Computed values

Crystal & Space group & Method & Mass density [g/cm³] & ΔE vs. competing phases [meV atom⁻¹] & Cohesive energy E_c [eV per atom] & Density of states at the Fermi level [per eV per atom] \\
\hline
Al1 Ni3 Sc3 Si2 & P6̄2m, hexagonal & DFT-r2SCAN & 4.84 & 61 & 5.09 & 0.54 \\